DFT results

B3LYP gives ScPd (Pm-3m) a conventional cell volume (2 atoms) of 37.02 Å³.

DFT (r2SCAN) predicts that Ba2Ca2O2SeTe (P3m1) has a conventional cell volume of 234.2 Å³ and a number of atoms in the cell of 8.

DFT (r2SCAN) gives SrVO3F (P21/c) a conventional cell volume of 322.1 Å³ and a number of formula units Z of 4.

rVV10+U gives KLaHf2O6 (Amm2) a conventional cell volume (20 atoms) of 286.0 Å³.